inverse spinel CuGa2O4 (101) (Imma, #74), outermost layer a half-occupied layer of Cu, subsurface Ga
functional: r2SCAN meta-GGA
depth of empty surface states below the conduction band minimum: 0.81 eV
mean of the two principal surface stresses (tension positive): -1.1 N/m